DFT results

formula & space group & method & result \\
\hline
PuBr5Cl & Cm & r²SCAN+rVV10 & magnitude of the spin contribution to the plutonium magnetic moment in the presence of SOC 3.77 Bohr magnetons \\
Cs2AmO2F4 & C2/m & DFT-r2SCAN & magnitude of the spin contribution to the americium magnetic moment in the presence of SOC 2.45 Bohr magnetons; magnitude of the spin contribution to the oxygen magnetic moment in the presence of SOC 0.15 Bohr magnetons; net spin moment with SOC 2.87 μB per formula unit \\
FrZnAmTe3 & Cmcm & r²SCAN+rVV10 & magnitude of the spin contribution to the americium magnetic moment in the presence of SOC 6.00 Bohr magnetons \\
VMoPt2 & P4/mmm & DFT-r2SCAN & magnitude of the spin contribution to the vanadium magnetic moment in the presence of SOC 1.10 Bohr magnetons; magnitude of the spin contribution to the molybdenum magnetic moment in the presence of SOC 0.59 Bohr magnetons; net spin moment with SOC 0.43 μB per formula unit \\
TlCoNpS3 & Cmcm & DFT-r2SCAN & magnitude of the spin contribution to the cobalt magnetic moment in the presence of SOC 1.92 Bohr magnetons; magnitude of the spin contribution to the neptunium magnetic moment in the presence of SOC 2.89 Bohr magnetons \\
Bi3WO7 & C2 & r²SCAN+U & magnitude of the spin contribution to the tungsten magnetic moment in the presence of SOC 0.37 Bohr magnetons \\
Ba2IrGaN & P4/mmm & r²SCAN+rVV10 & magnitude of the spin contribution to the gallium magnetic moment in the presence of SOC 0.22 Bohr magnetons \\
Rb2Pu2SnSe6 & C2/m & r²SCAN+rVV10 & magnitude of the spin contribution to the plutonium magnetic moment in the presence of SOC 4.61 Bohr magnetons; net spin moment with SOC 9.72 μB per formula unit \\